[DFT-r2SCAN] monoclinic CaEu₂(BO₃)₂ (C2/m): field gradient Vzz (Ca) = -2.72 ×10²¹ V/m², field gradient's asymmetry (Ca) = 0.46, quadrupole coupling size (Ca) = 2.68 MHz, highest NQR line (Ca) = 0.561 MHz, field gradient Vzz (Eu) = 7.84 ×10²¹ V/m², field gradient's asymmetry (Eu) = 0.13
[DFT-r2SCAN] orthorhombic La₁₁Rh₄In₉ (Cmmm): field gradient Vzz (Rh) = 16.0 ×10²¹ V/m², field gradient's asymmetry (Rh) = 0.62
[DFT-r2SCAN] BaSrF2 (R-3m): field gradient Vzz (Ba) = 16.0 ×10²¹ V/m², field gradient's asymmetry (Ba) = 0.00, quadrupole coupling size (Ba) = 91.5 MHz, highest NQR line (Ba) = 45.8 MHz, field gradient Vzz (Sr) = -7.23 ×10²¹ V/m², field gradient's asymmetry (Sr) = 0.00
[r2SCAN+U] monoclinic SrMnO₃ (strontium manganese trioxide) (C2/m): field gradient Vzz (Sr) = 4.62 ×10²¹ V/m², field gradient's asymmetry (Sr) = 0.34, quadrupole coupling size (Sr) = 34.1 MHz, highest NQR line (Sr) = 5.63 MHz
[DFT-r2SCAN] triclinic Hg₂TcF₆ (P1̄): field gradient Vzz (Tc) = 7.84 ×10²¹ V/m², field gradient's asymmetry (Tc) = 0.46, quadrupole coupling size (Tc) = 24.5 MHz, highest NQR line (Tc) = 4.01 MHz
[DFT-r2SCAN] Ti6PdN (P-1): field gradient Vzz (N) = -1.04 ×10²¹ V/m², field gradient's asymmetry (N) = 0.64, quadrupole coupling size (N) = 0.513 MHz, highest NQR line (N) = 0.467 MHz
[DFT-r2SCAN] rhombohedral Ba₂Pt₆BSb (R3̄m): field gradient Vzz (Sb) = -7.26 ×10²¹ V/m², field gradient's asymmetry (Sb) = 0.00, quadrupole coupling size (Sb) = 95.3 MHz, highest NQR line (Sb) = 28.6 MHz
[DFT-r2SCAN] monoclinic Ba₃Pb(SO₄)₄ (Pm): field gradient Vzz (Pb) = -8.57 ×10²¹ V/m², field gradient's asymmetry (Pb) = 0.13
[r2SCAN+rVV10] orthorhombic La₂MgAlSe₅ (Cmc2₁): field gradient Vzz (Mg) = 0.27 ×10²¹ V/m², field gradient's asymmetry (Mg) = 0.23, quadrupole coupling size (Mg) = 1.30 MHz, highest NQR line (Mg) = 0.386 MHz, field gradient Vzz (Al) = -0.84 ×10²¹ V/m², field gradient's asymmetry (Al) = 0.74
[DFT-r2SCAN] Cs2Na3H5 (C2/m): field gradient Vzz (Cs) = -5.40 ×10²¹ V/m², field gradient's asymmetry (Cs) = 0.88, quadrupole coupling size (Cs) = 0.448 MHz, highest NQR line (Cs) = 0.088 MHz
[DFT-r2SCAN] orthorhombic MnFe₂CoP₂ (Pmc2₁): field gradient Vzz (Mn) = -1.47 ×10²¹ V/m², field gradient's asymmetry (Mn) = 0.42, quadrupole coupling size (Mn) = 11.7 MHz, highest NQR line (Mn) = 3.40 MHz, field gradient Vzz (Co) = 1.07 ×10²¹ V/m², field gradient's asymmetry (Co) = 0.00
[DFT-r2SCAN] Mg2Zr3PdPt2Al (Amm2): field gradient Vzz (Mg) = 0.36 ×10²¹ V/m², field gradient's asymmetry (Mg) = 0.49, quadrupole coupling size (Mg) = 1.73 MHz, highest NQR line (Mg) = 0.498 MHz, field gradient Vzz (Pd) = 4.80 ×10²¹ V/m², field gradient's asymmetry (Pd) = 0.36
[DFT-r2SCAN] MgTa3S6 (P6322): field gradient Vzz (Mg) = -0.74 ×10²¹ V/m², field gradient's asymmetry (Mg) = 0.00, quadrupole coupling size (Mg) = 3.58 MHz, highest NQR line (Mg) = 1.07 MHz, field gradient Vzz (S) = 2.06 ×10²¹ V/m², field gradient's asymmetry (S) = 0.94
[DFT-r2SCAN] tetragonal SrAg₄In₈ (I4/mmm): field gradient Vzz (Sr) = 0.36 ×10²¹ V/m², field gradient's asymmetry (Sr) = 0.00, quadrupole coupling size (Sr) = 2.63 MHz, highest NQR line (Sr) = 0.438 MHz, field gradient Vzz (Ag) = -1.44 ×10²¹ V/m², field gradient's asymmetry (Ag) = 0.12
[DFT-r2SCAN] Sr2MgIr3Sn4 (P-4m2): field gradient Vzz (Sr) = 3.67 ×10²¹ V/m², field gradient's asymmetry (Sr) = 0.27, quadrupole coupling size (Sr) = 27.1 MHz, highest NQR line (Sr) = 4.48 MHz, field gradient Vzz (Mg) = 0.45 ×10²¹ V/m², field gradient's asymmetry (Mg) = 0.00
[DFT-r2SCAN] CaRh2In9 (P6/mmm): field gradient Vzz (Ca) = -0.33 ×10²¹ V/m², field gradient's asymmetry (Ca) = 0.00, quadrupole coupling size (Ca) = 0.330 MHz, highest NQR line (Ca) = 0.071 MHz
[DFT-r2SCAN] CaHfO3 (Cmcm): field gradient Vzz (Hf) = -5.40 ×10²¹ V/m², field gradient's asymmetry (Hf) = 0.80, quadrupole coupling size (Hf) = 440 MHz, highest NQR line (Hf) = 87.9 MHz
[DFT-r2SCAN] tetragonal YCuBN (P4/nmm): field gradient Vzz (Y) = -3.77 ×10²¹ V/m², field gradient's asymmetry (Y) = 0.00, field gradient Vzz (Cu) = -2.07 ×10²¹ V/m², field gradient's asymmetry (Cu) = 0.00, quadrupole coupling size (Cu) = 11.0 MHz, highest NQR line (Cu) = 5.50 MHz
[DFT-r2SCAN] TaV5C6 (C2/m): field gradient Vzz (Ta) = -1.34 ×10²¹ V/m², field gradient's asymmetry (Ta) = 0.23, quadrupole coupling size (Ta) = 103 MHz, highest NQR line (Ta) = 21.9 MHz
[DFT-r2SCAN] rhombohedral NiPd₄Se₈ (R3̄m): field gradient Vzz (Ni) = -1.25 ×10²¹ V/m², field gradient's asymmetry (Ni) = 0.00, quadrupole coupling size (Ni) = 4.89 MHz, highest NQR line (Ni) = 2.45 MHz
[DFT-r2SCAN] monoclinic CoSi (cobalt monosilicide) (P2₁/c): field gradient Vzz (Co) = -1.78 ×10²¹ V/m², field gradient's asymmetry (Co) = 0.10, quadrupole coupling size (Co) = 18.1 MHz, highest NQR line (Co) = 3.87 MHz, field gradient Vzz (Si) = 2.39 ×10²¹ V/m², field gradient's asymmetry (Si) = 0.62
[DFT-r2SCAN] tetragonal Zr₂MnPd (P4/mmm): field gradient Vzz (Zr) = -1.89 ×10²¹ V/m², field gradient's asymmetry (Zr) = 0.00, quadrupole coupling size (Zr) = 8.04 MHz, highest NQR line (Zr) = 2.41 MHz, field gradient Vzz (Mn) = -0.73 ×10²¹ V/m², field gradient's asymmetry (Mn) = 0.00
[DFT-r2SCAN] rhombohedral Cu₃FeS₈ (R3̄): field gradient Vzz (Cu) = -1.11 ×10²¹ V/m², field gradient's asymmetry (Cu) = 0.87, quadrupole coupling size (Cu) = 5.88 MHz, highest NQR line (Cu) = 3.29 MHz, field gradient Vzz (Fe) = 0.82 ×10²¹ V/m², field gradient's asymmetry (Fe) = 0.00
[DFT-r2SCAN] orthorhombic Zn₂SiAs₃ (Imm2): field gradient Vzz (Zn) = 4.54 ×10²¹ V/m², field gradient's asymmetry (Zn) = 0.17, quadrupole coupling size (Zn) = 13.4 MHz, highest NQR line (Zn) = 3.99 MHz, field gradient Vzz (Si) = 0.46 ×10²¹ V/m², field gradient's asymmetry (Si) = 0.49